Computed values

HSE run on monoclinic ZrMoSn2S8 [C2/m] finished: unit cell volume (24 atoms) = 557.5 Å³
PET-OMAD-S (machine-learned potential) run on tetragonal TiAgZnGa [P4mm] finished: cell volume V = 61.17 Å³, number of formula units Z = 1
r2SCAN+rVV10 run on C24H42As2Cl2Pt [P-1] finished: conventional cell volume = 660.3 Å³, number of atoms in the cell = 71
GGA-PBEsol run on rhombohedral MgSnF6 (magnesium hexafluorostannate) [R-3] finished: cell volume (hexagonal axes, 24 atoms) = 336.8 Å³
PBEsol+D3(BJ) run on NaBeAs [P63/mmc] finished: conventional cell volume = 105.1 Å³, number of atoms in the cell = 6
r²SCAN run on trigonal Ga6NAs5 [P3m1] finished: cell volume V = 250.1 Å³, number of atoms in the cell = 12
r²SCAN run on rhombohedral Zr6AlC [R-3] finished: volume of the unit cell (hexagonal axes) = 491.0 Å³, number of atoms in the cell = 24
GGA-PBE run on Co2GeSi [P21] finished: volume of the conventional unit cell = 93.64 Å³, number of formula units Z = 2
r²SCAN run on monoclinic Mn3As2 [C2/m] finished: cell volume (20 atoms) = 341.4 Å³, volume per atom = 17.07 Å³
MS2 run on rhombohedral RbLaSe2 [R-3m] finished: cell volume (hexagonal axes, 12 atoms) = 408.6 Å³
r²SCAN run on tetragonal YScCu [P4/nmm] finished: volume of the conventional unit cell = 136.0 Å³, number of formula units Z = 2
r²SCAN run on KAgSe [P4/nmm] finished: cell volume V (6 atoms) = 156.4 Å³, volume per atom = 26.06 Å³
rev-vdW-DF2 run on monoclinic Sc2CuAl3 [Cm] finished: unit cell volume (Z = 2) = 211.9 Å³, volume per atom = 17.66 Å³
HSE run on AgAlO2 [Pna21] finished: unit cell volume = 205.4 Å³, number of atoms in the cell = 16
GGA-PBEsol run on tetragonal CaCdGa3 [I-4m2] finished: cell volume V = 204.9 Å³, number of formula units Z = 2
r2SCAN+rVV10 run on TlAc2US6 [R3] finished: unit cell volume (hexagonal axes, Z = 3) = 902.1 Å³, volume per atom = 30.07 Å³
vdW-DF2 run on tetragonal ScIr2In [P4/mmm] finished: conventional cell volume (Z = 1) = 72.53 Å³
HSE06+D3(BJ) run on hexagonal PbS2 (lead(IV) sulfide) [P63mc] finished: cell volume V = 136.3 Å³, number of formula units Z = 2
r²SCAN run on rhombohedral MnSn2Sb3Te2 [R-3m] finished: unit cell volume (hexagonal axes) = 690.5 Å³, number of atoms in the cell = 24
HSE run on monoclinic Ti2ZnAl2Ga [P2/m] finished: conventional cell volume = 92.88 Å³, number of atoms in the cell = 6
GGA-PBEsol run on orthorhombic ScTaPd6 [Amm2] finished: unit cell volume (48 atoms) = 724.2 Å³
PET-OMat-S (machine-learned potential) run on tetragonal Pd3In2 [I4/mmm] finished: conventional cell volume (10 atoms) = 175.0 Å³
revPBE+D3(BJ) run on hexagonal BN (boron nitride) [P-6m2] finished: volume of the unit cell (Z = 1) = 11.48 Å³
r²SCAN run on monoclinic Sc3CuSi3 [C2/m] finished: cell volume V (Z = 4) = 474.9 Å³, volume per atom = 16.96 Å³